{"formula": "Sr2TiRuO6", "sg": "Fm-3m", "xc": "LAK", "unit cell volume (Z = 4) [Å³]": 496.7}
{"formula": "orthorhombic ordered Ga₀.₂Al₀.₈P", "sg": "Cmc2₁, no. 36", "xc": "r2SCAN+rVV10", "unit cell volume [Å³]": 815.6, "number of atoms in the cell": 40}
{"formula": "tetragonal K₂MnH₅", "sg": "P4/mmm, no. 123", "xc": "PET-OMat-S (machine-learned potential)", "remark": "not the ground state", "unit cell volume [Å³]": 127.2, "number of atoms in the cell": 8}
{"formula": "FeCl2", "sg": "R-3m", "xc": "rev-vdW-DF2", "cell volume (hexagonal axes) [Å³]": 183.8, "number of formula units Z": 3}
{"formula": "rhombohedral AgZn₂Ga", "sg": "R3m, no. 160", "xc": "r2SCAN+SOC", "conventional cell volume (hexagonal axes, Z = 3) [Å³]": 189.9}
{"formula": "Li2SrSi2", "sg": "I4/mmm", "xc": "PBE", "unit cell volume (Z = 2) [Å³]": 212.1, "volume per atom [Å³]": 21.21}
{"formula": "orthorhombic Sc₆CoNi₂", "sg": "Immm, no. 71", "xc": "r2SCAN", "volume of the conventional unit cell [Å³]": 673.9, "number of formula units Z": 4, "volume per atom [Å³]": 18.72}
{"formula": "Sr2Zn3As2O2", "sg": "I4/mmm", "xc": "PBEsol", "unit-cell volume [Å³]": 309.6, "number of atoms in the cell": 18, "volume per atom [Å³]": 17.20}
{"formula": "hexagonal Ti₂Ga₂N", "sg": "P6₃/mmc, no. 194", "xc": "r2SCAN", "unit-cell volume (Z = 2) [Å³]": 141.3}
{"formula": "trigonal Ti₃TaTl₂C₂", "sg": "P3m1, no. 156", "xc": "HSE06", "cell volume [Å³]": 121.2, "number of formula units Z": 1}
{"formula": "rock salt calcium oxide", "sg": "Fm-3m, no. 225", "xc": "PBE+D3(BJ)", "unit cell volume (8 atoms) [Å³]": 110.3}
{"formula": "monoclinic ordered Hf₀.₅Zr₁.₅CN", "sg": "C2, no. 5", "xc": "PET-MAD-S 1.6 (machine-learned potential)", "volume of the unit cell (16 atoms) [Å³]": 199.7, "volume per atom [Å³]": 12.48}
{"formula": "tetragonal CoRu₂Cu", "sg": "P4/mmm, no. 123", "xc": "r2SCAN+rVV10", "remark": "doubtful", "unit cell volume (4 atoms) [Å³]": 49.65, "volume per atom [Å³]": 12.41}
{"formula": "rhombohedral lithium bismuthate", "sg": "R-3c, no. 167", "xc": "MACE-MPA-0+D3(BJ) (machine-learned potential)", "conventional cell volume (hexagonal axes, 30 atoms) [Å³]": 365.1}
{"formula": "rhombohedral Ti₃VCN₃", "sg": "R3m, no. 160", "xc": "GFN1-xTB (tight binding)", "cell volume V (hexagonal axes) [Å³]": 209.3, "number of formula units Z": 3, "volume per atom [Å³]": 8.719}
{"formula": "tetragonal NbV₄Fe₅", "sg": "P4/mmm, no. 123", "xc": "r2SCAN", "remark": "doubtful", "unit cell volume [Å³]": 130.7, "number of formula units Z": 1}
{"formula": "tetragonal MgPb₂TeO₆", "sg": "I4/mmm, no. 139", "xc": "PET-OMat-S (machine-learned potential)", "cell volume [Å³]": 263.4, "number of atoms in the cell": 20}
{"formula": "tetragonal Zr₃Ti₂Ag", "sg": "P4/mmm, no. 123", "xc": "r2SCAN", "unit cell volume [Å³]": 121.1, "number of formula units Z": 1}
{"formula": "Ga3InNAs3", "sg": "Pmm2", "xc": "PBEsol", "conventional cell volume [Å³]": 163.9, "number of atoms in the cell": 8}
{"formula": "rhombohedral ordered CuSiAsSe₀.₂₅S₀.₇₅", "sg": "R3m, no. 160", "xc": "HSE06", "conventional cell volume (hexagonal axes, 48 atoms) [Å³]": 943.2}
{"formula": "tetragonal ZrCdTl₂", "sg": "P4/mmm, no. 123", "xc": "r2SCAN", "unit cell volume (4 atoms) [Å³]": 91.20}
{"formula": "CaMoFe", "sg": "Pmmn", "xc": "r2SCAN", "unit cell volume [Å³]": 846.7, "number of formula units Z": 12, "volume per atom [Å³]": 23.52}
{"formula": "monoclinic In₃NpCl₆", "sg": "P2₁/c, no. 14", "xc": "r2SCAN+U", "volume of the unit cell [Å³]": 651.4, "number of atoms in the cell": 20, "volume per atom [Å³]": 32.57}
{"formula": "monoclinic ordered In₁.₅Ga₀.₅S₂Te", "sg": "Cm, no. 8", "xc": "HISS", "conventional cell volume [Å³]": 589.7, "number of atoms in the cell": 20}
{"formula": "rhombohedral SnB₂TiS₆", "sg": "R-3, no. 148", "xc": "LDA", "conventional cell volume (hexagonal axes, 30 atoms) [Å³]": 563.7, "volume per atom [Å³]": 18.79}
{"formula": "monoclinic CaZn₃Te₄", "sg": "Pm, no. 6", "xc": "r2SCAN", "conventional cell volume [Å³]": 257.2, "number of formula units Z": 1, "volume per atom [Å³]": 32.15}
{"formula": "cubic perovskite lanthanum cobaltite", "xc": "r2SCAN", "unit cell volume (5 atoms) [Å³]": 54.45}
{"formula": "VMn2Si", "sg": "Fm-3m", "xc": "CHGNet 0.3.0 (machine-learned potential)", "unit cell volume [Å³]": 181.9, "number of formula units Z": 4}
{"formula": "orthorhombic HfMoSi", "sg": "Pnma, no. 62", "xc": "r2SCAN", "unit cell volume (Z = 4) [Å³]": 197.4}
{"formula": "orthorhombic NaBaCrO₃", "sg": "Cmce, no. 64", "xc": "PBE+U", "cell volume V (Z = 8) [Å³]": 862.1}
{"formula": "rhombohedral Pb₃MgI₈", "sg": "R-3m, no. 166", "xc": "optB86b-vdW", "volume of the conventional unit cell (hexagonal axes) [Å³]": 1441, "number of atoms in the cell": 36}
{"formula": "monoclinic Al₂Te₂S", "sg": "Cc, no. 9", "xc": "r2SCAN+rVV10", "unit cell volume [Å³]": 576.6, "number of formula units Z": 4, "volume per atom [Å³]": 28.83}